Calculated properties

cubic As1 K1 Li1 Rb1 in F-43m, no. 216; PET-MAD-S 1.6 (machine-learned potential); lowest optical phonon frequency at Γ (imaginary shown as negative) -126.8 cm-1
monoclinic Ca1 K5 P4 Ta1 in Cc, no. 9; r2SCAN+rVV10; hole eff. mass (2° from c) 2.6 m₀; effective mass of holes at 2° to the bc-plane normal 9.1 m₀; hole effective mass along the b axis 13 m₀